[r2SCAN+SOC] Co3Si [Pmmn]: κ (magnetic hardness) = 1.13, upper limit of the energy product = 249 kJ/m³, net spin magnetization = 1.12 T
[DFT-r2SCAN] ordered Sr2.5Ca0.5Li2 [P4/mmm]: volumetric mass density = 2.049 g/cm³, average nearest-neighbour interatomic distance = 3.717 angstrom, a-axis lattice constant = 4.287 angstrom, lattice constant c = 22.31 angstrom, mean Li-site bond distance (CN = 8) = 3.692 angstrom
[DFT-r2SCAN] WCoB(210) [Pnma] (remark: on (210), O next to W, H to B and W): r²SCAN co-adsorption energy of adjacent H2O fragments = -1.64 eV
[r2SCAN+rVV10] fcc Cu (111)/orthorhombic SrN6 (113) (remark: this method failed a lab check: work of separation): work per unit area to separate the interface into two free surfaces = 0.531 J/m2
[DFT-r2SCAN] Fe2CoPd2Ni [P4mm]: lowest Γ-point phonon frequency excluding acoustic modes (imaginary reported as negative) = 81.11 cm^-1
[SevenNet-l3i5 (machine-learned potential)] ZrV3 [P4/nmm]: V/N = 15.8 A^3/atom
[DFT-r2SCAN] Mg2CdAs2 [P3m1]: energy separation ΔE to the next valence band = 0.04 eV
[r2SCAN0] chalcopyrite copper indium sulfide [I-42d]: highest Γ-point phonon frequency including LO-TO splitting = 362 cm^-1
[r2SCAN+rVV10 with HSE06 band edges] C21H14BrClN2 [P-1], O replacing Cl: (-/0) CTL above the VBM = 2.20 eV, (-/0) CTL below the CBM = 1.82 eV
[r2SCAN+rVV10] VN3S2Cl2 [P-1]: energy separation ΔE to the next valence band = 0.21 eV
[DFT-HSE06] CoGaCrO4 [P4122]: theoretical E_gap = 3.94 eV
[DFT-r2SCAN] Y3Au2Zn3 [Cmcm]: abs. cross section per particle volume (small sphere in water, 400–700 nm) = 30 μm²/μm³, abs. cross section per particle volume (small sphere in water, 700–1350 nm) = 4.3 μm²/μm³